Simulation summary

Compound	Symmetry	Case	Method	Remark	Result
AuRh$_5$Zr$_6$	Immm	-	r²SCAN	-	formation energy -0.73 eV per atom
KAuS2	Cmcm	-	r²SCAN	-	electron effective mass 0.56 electron masses
ScLuY$_2$S$_6$	C2/m	-	AK13	-	hole mass (harmonic mean over directions) 0.813 m_e
Tb$_2$NdNa$_3$S$_6$	C2/m	-	r²SCAN	-	electron density of states mass 1.4 m_e; effective density of conduction states at 300 K 4e+19 per cm³; distance to the next conduction band 0.39 eV; hole mass 1.3 m_e; hole density of states mass 2.9 m_e; effective density of valence states at 300 K 1.2e+20 per cm³
Ag$_3$PS$_4$	P-43n	-	r²SCAN	signs depend on the cell's orientation	ions' part of the Pockels coefficient (r41) -2.21 pm/V
C$_8$H$_6$N$_4$O$_8$	P2$_1$/c	-	r²SCAN+rVV10	-	electron mass (at 4° from a) 7.7 m_e; electron mass (at 4° from the normal to the ab plane) 45 m_e
lithium interstitial defect at the interface of SiO$_2$ with silicon (001), abrupt model	-	1.69×10¹⁴ per cm²	r²SCAN	energies inside the insulator are largely the cost of charging the slab; a lone dopant may differ; an idealized interface; this method failed its lab check	energy relative to the main interface site (as an interstitial, in the interior of Si) 0.90 eV; energy relative to the main interface site (as an interstitial, in the interface) 0.00 eV; energy relative to the main interface site (as an interstitial, in the interior of SiO2) 1.28 eV
Zr$_2$HfN$_3$	P-3m1	-	r²SCAN	metallic, and in good metals electrons carry most of the heat	electronic thermal conductivity by Wiedemann Franz at 300 K 43 W/(m K); bulk over shear modulus 1.69; longitudinal sound speed 7.15 km/s; transverse sound speed 4.12 km/s; mean sound speed 4.57 km/s; Debye temperature 596 K; minimum lattice thermal conductivity 1.6 W/(m K)
ScS	P63/mmc	-	r²SCAN	-	bulk modulus 106 GPa
KF·2H$_2$O	Pmc2$_1$	F$_{\mathrm{O}}$, site 2b at 0.5 0.21 0.6, in the growth that favours it most	r²SCAN+rVV10 with HSE06 band edges	-	formation energy with Fermi level at valence band top (charge +1) -2.15 eV; formation energy with Fermi level at valence band top (charge -1) 6.56 eV
NiTaP2	P63/mmc	-	GGA-PBEsol	-	lowest optical phonon at the zone centre (negative if imaginary) 97.49 cm⁻¹; resistivity from phonons at 300 K (in the basal plane) 21.34 μΩ cm; resistivity from phonons at 300 K (along c) 9.126 μΩ cm; electron-phonon coupling constant λ 0.307; electrons' mean free path at 300 K 9.649 nm
a-Mg$_{21.5}$Si$_{19}$O$_{59.5}$	-	-	a learned potential	-	density 2.655 g/cm³; number density 79.623 atoms/nm³; mean coordination of the cations 4.427
TiAuS$_2$	R-3m	-	r²SCAN	-	states at the Fermi level 0.40 per eV per atom
Al6WO12	P-1	temperature: 300	r²SCAN	-	lattice thermal conductivity in its best direction at 300 K by the Boltzmann equation in r2SCAN 12.61 W/(m K); mean lattice thermal conductivity with one isotope of each element at 300 K by the Boltzmann equation in r2SCAN 8.95 W/(m K); share of the heat-carrying phonons' scattering that is by four-phonon collisions at 300 K by the Boltzmann equation in r2SCAN 3.6 %; free path beyond which half of the heat is carried at 300 K by the Boltzmann equation in r2SCAN 54.7 nm; lattice thermal conductivity along a at 300 K by the Boltzmann equation in r2SCAN 8.17 W/(m K); lattice thermal conductivity along b at 300 K by the Boltzmann equation in r2SCAN 12.60 W/(m K)
InNiO$_3$	Pnma	-	r²SCAN+U	-	states at the Fermi level 0.14 per eV per atom
Sc4NiRu3	P4/mmm	-	r²SCAN	metallic, and in good metals electrons carry most of the heat	bulk over shear modulus 2.21; longitudinal sound speed 5.70 km/s; transverse sound speed 3.03 km/s; mean sound speed 3.38 km/s; Debye temperature 399 K; minimum lattice thermal conductivity 1.0 W/(m K)
C$_{36}$H$_{20}$F$_4$N$_{10}$O$_8$	P-1	-	r²SCAN+rVV10	-	formation energy -0.06 eV per atom
zinc-blende BN	-	Si$_{\mathrm{N}}$	DD-RSH-CAM	-	zero phonon line (electron capture at charge 0) 3.24 eV; relaxation energy (electron capture at charge 0) 0.71 eV; mean phonon energy (electron capture at charge 0) 137 meV; lower bound on the Huang Rhys factor (electron capture at charge 0) 5.2; classical barrier to nonradiative capture (electron capture at charge 0) 2.26 eV; emission peak if radiative (electron capture at charge 0) 2.53 eV
BaCaSi	Pnma	(001) surface, ending in Ba over Si, from the bulk band edges	r²SCAN	-	surface ionization energy 2.15 eV
Ti3VCrN5	R3m	-1% biaxial strain in the (0001) plane	r²SCAN	doubtful	energy relative to the unstrained cell 3.168 meV/atom; mean in-plane stress, positive in tension -5.775 GPa
C$_8$H$_{12}$FeK$_2$N$_{12}$	R-3	-	r²SCAN+rVV10	-	vibrational free energy (50 K) 181 meV/atom; vibrational free energy (100 K) 179 meV/atom; vibrational free energy (200 K) 170 meV/atom; vibrational free energy (298 K) 156 meV/atom; vibrational free energy (600 K) 87 meV/atom; vibrational free energy (1000 K) -47 meV/atom
Pd$_2$Sr$_3$O$_5$	Immm	H$_{\mathrm{i}}$	r²SCAN, against HSE06's band edges	-	formation energy of interstitial H⁺ at the valence-band top -0.95 eV
YP$_5$	P2$_1$/m	n-type carriers	HSE06 + SOC	-	Seebeck coefficient at 300 K (doping 1e+18 per cm³) -424 μV/K; Seebeck coefficient at 300 K (doping 1e+19 per cm³) -229 μV/K; Seebeck coefficient at 300 K (doping 1e+20 per cm³) -71 μV/K
SrCu₂GeSi	No. 107	-	PET-OMat-S (machine-learned potential)	-	bulk modulus 76 GPa